| Compound | Space group | Theory | Result |
|---|---|---|---|
| Y2LiTe3 | Immm, #71 | r2SCAN+rVV10 | average atomic basin volume of lithium from Bader analysis 4.2 Å³; average atomic basin volume of yttrium from Bader analysis 16.8 Å³; average atomic basin volume of tellurium from Bader analysis 44.0 Å³ |
| C2H5K2NO5S2 | P2_1/c, #14 | r2SCAN+rVV10 | average atomic basin volume of potassium from Bader analysis 19.8 Å³; average atomic basin volume of carbon from Bader analysis 6.4 Å³; average atomic basin volume of oxygen from Bader analysis 16.9 Å³; average atomic basin volume of nitrogen from Bader analysis 12.3 Å³; average atomic basin volume of hydrogen from Bader analysis 3.8 Å³; average atomic basin volume of sulfur from Bader analysis 19.3 Å³ |
| Pt7ZnGe2 | I4/mmm | DFT-r2SCAN | average atomic basin volume of platinum from Bader analysis 18.2 Å³; average atomic basin volume of zinc from Bader analysis 10.1 Å³; average atomic basin volume of germanium from Bader analysis 10.7 Å³ |
| AgUCl6 | C2/m | r2SCAN+rVV10 | average atomic basin volume of silver from Bader analysis 18.6 Å³; average atomic basin volume of uranium from Bader analysis 17.2 Å³; average atomic basin volume of chlorine from Bader analysis 29.8 Å³ |
| Au10Ag2Ca | Fmmm, #69 | DFT-r2SCAN | average atomic basin volume of calcium from Bader analysis 14.4 Å³; average atomic basin volume of silver from Bader analysis 15.8 Å³; average atomic basin volume of gold from Bader analysis 20.2 Å³ |
| C14H10ClN3Pt | C2/c, #15 | r2SCAN+rVV10 | average atomic basin volume of platinum from Bader analysis 20.3 Å³; average atomic basin volume of carbon from Bader analysis 10.4 Å³; average atomic basin volume of nitrogen from Bader analysis 10.8 Å³; average atomic basin volume of hydrogen from Bader analysis 6.6 Å³; average atomic basin volume of chlorine from Bader analysis 33.3 Å³ |
| Pt4La2P3 | I-4m2, #119 | DFT-r2SCAN | average atomic basin volume of lanthanum from Bader analysis 19.7 Å³; average atomic basin volume of platinum from Bader analysis 21.2 Å³; average atomic basin volume of phosphorus from Bader analysis 15.2 Å³ |
| Pt4La2Si3Sb | P-4m2, #115 | DFT-r2SCAN | average atomic basin volume of lanthanum from Bader analysis 20.6 Å³; average atomic basin volume of platinum from Bader analysis 23.3 Å³; average atomic basin volume of silicon from Bader analysis 13.7 Å³; average atomic basin volume of antimony from Bader analysis 19.1 Å³ |
| Hf4SnC2Sb | P-6m2 | DFT-r2SCAN | average atomic basin volume of hafnium from Bader analysis 13.6 Å³; average atomic basin volume of tin from Bader analysis 28.0 Å³; average atomic basin volume of carbon from Bader analysis 14.5 Å³; average atomic basin volume of antimony from Bader analysis 27.2 Å³ |
| Ag2PtMg3 | P4/mmm, #123 | DFT-r2SCAN | average atomic basin volume of magnesium from Bader analysis 5.8 Å³; average atomic basin volume of platinum from Bader analysis 29.1 Å³; average atomic basin volume of silver from Bader analysis 28.2 Å³ |
| CuPtPdMg3Y3 | P-6, #174 | DFT-r2SCAN | average atomic basin volume of yttrium from Bader analysis 17.1 Å³; average atomic basin volume of magnesium from Bader analysis 8.4 Å³; average atomic basin volume of palladium from Bader analysis 37.2 Å³; average atomic basin volume of platinum from Bader analysis 39.2 Å³; average atomic basin volume of copper from Bader analysis 39.2 Å³ |
| CsCaUI6 | P-31c | r2SCAN+U | average atomic basin volume of cesium from Bader analysis 42.4 Å³; average atomic basin volume of calcium from Bader analysis 14.8 Å³; average atomic basin volume of uranium from Bader analysis 24.5 Å³; average atomic basin volume of iodine from Bader analysis 57.1 Å³ |
| La(SH)S | P21/m | DFT-r2SCAN | average atomic basin volume of lanthanum from Bader analysis 21.5 Å³; average atomic basin volume of hydrogen from Bader analysis 6.8 Å³; average atomic basin volume of sulfur from Bader analysis 30.6 Å³ |
| Zn2RuY3 | P4/mmm, #123 | DFT-r2SCAN | average atomic basin volume of yttrium from Bader analysis 16.4 Å³; average atomic basin volume of ruthenium from Bader analysis 27.7 Å³; average atomic basin volume of zinc from Bader analysis 26.4 Å³ |
| Sc2Au4ZnIn | R-3m | DFT-r2SCAN | average atomic basin volume of scandium from Bader analysis 10.6 Å³; average atomic basin volume of gold from Bader analysis 23.6 Å³; average atomic basin volume of zinc from Bader analysis 13.0 Å³; average atomic basin volume of indium from Bader analysis 17.9 Å³ |
| Ta7B4C4 | Immm, #71 | DFT-r2SCAN | average atomic basin volume of tantalum from Bader analysis 11.5 Å³; average atomic basin volume of boron from Bader analysis 8.9 Å³; average atomic basin volume of carbon from Bader analysis 11.4 Å³ |
| Mg6InGa | P4/mmm | DFT-r2SCAN | average atomic basin volume of magnesium from Bader analysis 10.7 Å³; average atomic basin volume of indium from Bader analysis 53.4 Å³; average atomic basin volume of gallium from Bader analysis 51.8 Å³ |
| CuTi2Te4 | Fd-3m | r2SCAN+rVV10 | average atomic basin volume of copper from Bader analysis 16.3 Å³; average atomic basin volume of titanium from Bader analysis 11.5 Å³; average atomic basin volume of tellurium from Bader analysis 35.3 Å³ |
| IrNi2Ba | R-3m, #166 | DFT-r2SCAN | average atomic basin volume of barium from Bader analysis 27.5 Å³; average atomic basin volume of nickel from Bader analysis 14.9 Å³; average atomic basin volume of iridium from Bader analysis 25.6 Å³ |
| ZrNiF6 | R-3, #148 | r2SCAN+U | average atomic basin volume of nickel from Bader analysis 8.7 Å³; average atomic basin volume of zirconium from Bader analysis 9.9 Å³; average atomic basin volume of fluorine from Bader analysis 15.6 Å³ |
| Al2MgCaBa2F14 | C2/c, #15 | DFT-r2SCAN | average atomic basin volume of barium from Bader analysis 23.3 Å³; average atomic basin volume of calcium from Bader analysis 11.3 Å³; average atomic basin volume of magnesium from Bader analysis 4.5 Å³; average atomic basin volume of aluminum from Bader analysis 3.0 Å³; average atomic basin volume of fluorine from Bader analysis 13.5 Å³ |
| Cu3ZrY | Cmcm, #63 | DFT-r2SCAN | average atomic basin volume of yttrium from Bader analysis 15.3 Å³; average atomic basin volume of zirconium from Bader analysis 16.7 Å³; average atomic basin volume of copper from Bader analysis 19.0 Å³ |
| Mg2Li3BrO6 | C2/m, #12 | DFT-r2SCAN | average atomic basin volume of lithium from Bader analysis 3.0 Å³; average atomic basin volume of magnesium from Bader analysis 4.5 Å³; average atomic basin volume of bromine from Bader analysis 10.3 Å³; average atomic basin volume of oxygen from Bader analysis 14.0 Å³ |
| Ag2MgO4 | I41/a | DFT-r2SCAN | average atomic basin volume of silver from Bader analysis 12.9 Å³; average atomic basin volume of magnesium from Bader analysis 5.2 Å³; average atomic basin volume of oxygen from Bader analysis 12.2 Å³ |
| Bi4Au3AgBa2 | P-4m2, #115 | r2SCAN+rVV10 | average atomic basin volume of barium from Bader analysis 28.7 Å³; average atomic basin volume of silver from Bader analysis 23.1 Å³; average atomic basin volume of gold from Bader analysis 28.3 Å³; average atomic basin volume of bismuth from Bader analysis 30.1 Å³ |
| ScZrTa2C4 | I4/mmm | DFT-r2SCAN | average atomic basin volume of scandium from Bader analysis 8.5 Å³; average atomic basin volume of zirconium from Bader analysis 10.6 Å³; average atomic basin volume of tantalum from Bader analysis 11.4 Å³; average atomic basin volume of carbon from Bader analysis 13.0 Å³ |
| C18H6F10 | P-1, #2 | r2SCAN+rVV10 | average atomic basin volume of carbon from Bader analysis 9.2 Å³; average atomic basin volume of hydrogen from Bader analysis 6.6 Å³; average atomic basin volume of fluorine from Bader analysis 15.3 Å³ |
| VLaSb3 | Pbcm, #57 | r2SCAN+rVV10 | average atomic basin volume of lanthanum from Bader analysis 23.0 Å³; average atomic basin volume of vanadium from Bader analysis 12.7 Å³; average atomic basin volume of antimony from Bader analysis 31.2 Å³ |
| Sc8As3SeS4 | R-3m, #166 | DFT-r2SCAN | average atomic basin volume of scandium from Bader analysis 11.0 Å³; average atomic basin volume of arsenic from Bader analysis 28.8 Å³; average atomic basin volume of selenium from Bader analysis 28.3 Å³; average atomic basin volume of sulfur from Bader analysis 25.7 Å³ |
| La6Co2Rh | P-31m | r2SCAN+rVV10 | average atomic basin volume of lanthanum from Bader analysis 33.7 Å³; average atomic basin volume of cobalt from Bader analysis 24.4 Å³; average atomic basin volume of rhodium from Bader analysis 30.5 Å³ |
| SnPt6La2B | R-3m, #166 | DFT-r2SCAN | average atomic basin volume of lanthanum from Bader analysis 20.9 Å³; average atomic basin volume of platinum from Bader analysis 21.5 Å³; average atomic basin volume of tin from Bader analysis 18.2 Å³; average atomic basin volume of boron from Bader analysis 5.2 Å³ |
| Fe2Hf2Si2C | C2/m, #12 | DFT-r2SCAN | average atomic basin volume of hafnium from Bader analysis 13.1 Å³; average atomic basin volume of iron from Bader analysis 12.0 Å³; average atomic basin volume of silicon from Bader analysis 15.6 Å³; average atomic basin volume of carbon from Bader analysis 11.2 Å³ |